DFT results

| Compound | Symmetry | System | Functional | Result | experimental value |
|---|---|---|---|---|---|
| LaBi2O4I | P4/mmm | at 300 K | r²SCAN | lattice thermal conductivity 4.8 W/m-K; isotopically pure κph 4.8 W/m-K; lattice thermal conductivity κL for 100 nm grains 3.8 W/m-K; lattice thermal diffusivity (D_lat) 2.6 mm²/s; volumetric specific heat at constant volume 1.85 MJ/(m³ K); heat-capacity-weighted anharmonic phonon linewidth as a percentage of frequency 3.5 | - |
| ScCu2Zn | Fm-3m | - | r²SCAN | elastic stiffness C11 140 GPa; elastic stiffness C12 98.1 GPa; elastic stiffness C44 45.9 GPa | - |
| MgNi2O3 | Immm, #71 | - | HSE06 | maximum absolute local magnetic moment on Ni (atomic-sphere integration) 1.69 μB | - |
| ordered Ba0.5Sr0.5ZrAs2 | P-6m2, #187 | 1/1 superlattice | SevenNet-0 (machine-learned potential) | θD^el 230.1 K | - |
| Sc5ZrIn4 | P4/mmm, #123 | - | r²SCAN | net magnetic moment μ 0.04 Bohr magnetons per atom | - |
| Na2TlRhO4 | P2/m, #10 | - | r²SCAN | calculated min. direct gap (incl. SOC) 1.26 eV | - |
| Zr2NbCu | P4/mmm, #123 | - | r²SCAN | G-modulus 23.5 GPa; elastic modulus 66.1 GPa; negative ratio of transverse to axial strain 0.41; mass density 7.50 g/cm^3; bulk modulus of elasticity 116 GPa; universal anisotropy index A^U 13 | - |
| K2Sc2US6 | C2/m, #12 | - | r²SCAN+rVV10 | calculated electronic band gap 0.87 eV | - |
| strontium dinitrate (Sr(NO3)2) | Pa-3, #205 | - | PBEsol | lattice constant a 7.749 angstrom | a = 7.83 Å (G2_1 type, cubic) |
| NiRuGe2 | Pmc21 | - | r²SCAN | mean atomic volume 14.0 Å³/atom | - |
| NaLiTcO4 | Cmcm | - | HSE06 | calculated electronic band gap 2.02 eV | - |
| herzenbergite (stannous sulfide) | - | temperature: 300, bands: hse06, carriers: holes, doping: 19 | AMSET without the carriers' screening of phonons (r²SCAN's bands fitted to HSE06's, with spin-orbit coupling) | p-type Seebeck coefficient S (10¹⁹ cm⁻³, 300 K, AMSET) 283 μV K⁻¹; peak thermoelectric power factor (PF) for holes calculated with AMSET at 300 K 8.6 μW/(cm K²); AMSET best-axis power factor S²σ at optimal hole doping at 300 K 16.2 μW/(cm K²); best-to-worst-axis S²σ ratio at 300 K from AMSET, at the hole concentration that maximises the best-axis S²σ 12.2; peak p-type ZT at 300 K with an assumed lattice thermal conductivity 0.21 | - |
| Pd14AgAu | Amm2 | - | r²SCAN+SOC | magnetic anisotropy constant K 0.12 MJ/m³; magnetocrystalline energy 0.013 meV per magnetic atom; μ₀M_spin 0.25 T | - |
| chromium monogermanide (CrGe) | P213, #198 | +1.5% (001) biaxial strain, out-of-plane dimension fixed | rev-vdW-DF2 | calculated electronic band gap 0.00 eV | - |
| CrRu2ZnN | P4/mmm, #123 | - | r²SCAN | mean atomic volume 12.4 Å³/atom | - |
| NaMnVO4 | Pnma, #62 | - | r²SCAN+U | me* (DOS) 11 mₑ; CB effective density of states at 300 K 9.2e+20 per cm³; separation between the lowest conduction band and the next one of the same spin 0.00 eV; hole effective mass mp* 25 mₑ; hole density-of-states effective mass 19 mₑ; Nv at 300 K 2.1e+21 per cm³ | - |